Calculated properties

formula & symmetry & method & result \\
\hline
C$_{28}$H$_{30}$N$_{4}$NiO$_{8}$ & P-1 & r2SCAN+rVV10 & E_above_hull 142 meV per atom; crystal binding energy relative to isolated atoms 5.00 eV per atom; D$_{calc}$ 1.54 g/cm3 \\
K$_{2}$YPuTe$_{4}$ & P2/m & r2SCAN+rVV10 & E_above_hull 0.0 meV per atom; crystal binding energy relative to isolated atoms 4.05 eV per atom; D$_{calc}$ 5.35 g/cm3; E$_{form}$ (SOC) -1.543 eV per atom \\
CsAcCdTe3 & Cmcm & r2SCAN+rVV10 & E_above_hull 0.0 meV per atom; crystal binding energy relative to isolated atoms 3.62 eV per atom; D$_{calc}$ 5.74 g/cm3; E$_{form}$ (SOC) -1.368 eV per atom \\
Ra$_{2}$ThO$_{4}$ & Pbam & r²SCAN & E_above_hull 2 meV per atom; crystal binding energy relative to isolated atoms 6.16 eV per atom; D$_{calc}$ 8.65 g/cm3; E$_{form}$ (SOC) -3.269 eV per atom \\